Computed values

crystal; symmetry; theory; E_above_hull [meV/atom]; cohesive energy of the solid [eV atom⁻¹]; density [g/cc]
NaLi2AsBr6; #146; r2SCAN+rVV10; 43; 2.84; 3.85
C16H24CaN6O10S4; #2; r2SCAN+rVV10; 191; 4.61; 1.69